{"compound": "N5Sc2Y3", "space_group": "R-3m", "method": "GGA-PBEsol", "unit cell volume (hexagonal axes) [Å³]": 392.9, "number of atoms in the cell": 30}
{"compound": "GaO3Sc", "space_group": "Cm", "method": "GGA-PBE", "unit cell volume (Z = 4) [Å³]": 233.2}
{"compound": "Mo2NbTa3", "space_group": "P4/mmm", "method": "GGA-PBEsol", "unit cell volume [Å³]": 100.4, "number of formula units Z": 1}
{"compound": "CGaHf3", "space_group": "Pm-3m", "method": "r2SCAN meta-GGA", "unit cell volume [Å³]": 86.90, "number of formula units Z": 1, "volume per atom [Å³]": 17.38}
{"compound": "FePd", "space_group": "P-6m2", "method": "revTPSS", "unit cell volume [Å³]": 26.62, "number of formula units Z": 1}
{"compound": "LaO3V", "space_group": "Imma", "method": "r²SCAN+U", "unit cell volume [Å³]": 242.2, "number of formula units Z": 4}
{"compound": "K3Np2PuSe6", "space_group": "C2/m", "method": "r²SCAN+rVV10", "conventional cell volume [Å³]": 724.8, "number of atoms in the cell": 24, "volume per atom [Å³]": 30.20}
{"compound": "CaCl8Rb6", "space_group": "R-3", "method": "r²SCAN+rVV10", "volume of the conventional unit cell (hexagonal axes) [Å³]": 1456, "number of atoms in the cell": 45}
{"compound": "Cd3MgSTe3", "space_group": "Cm", "method": "PET-MAD-S 1.6 (machine-learned potential)", "unit cell volume (16 atoms) [Å³]": 511.5, "volume per atom [Å³]": 31.97}
{"compound": "Sr2ZrSnO6", "space_group": "P4/mmm", "method": "SevenNet-l3i5 (machine-learned potential)", "unit cell volume (10 atoms) [Å³]": 143.6, "volume per atom [Å³]": 14.36}
{"compound": "FOV", "space_group": "Pmmn", "method": "SevenNet-l3i5+D3(BJ) (machine-learned potential)", "unit-cell volume (6 atoms) [Å³]": 69.35}
{"compound": "orthorhombic CaTiO3", "space_group": "Pnma", "method": "SevenNet-l3i5 (machine-learned potential)", "volume of the unit cell [Å³]": 229.1, "number of formula units Z": 4}